DFT results

Hg7Ag2 in #162 was studied in HSE06, where its volume of the unit cell (Z = 1) equals 204.5 Å³.
delafossite CuGaO2 in R-3m was studied in HSEsol, where its volume of the unit cell (hexagonal axes) equals 128.0 Å³ and its number of formula units Z equals 3.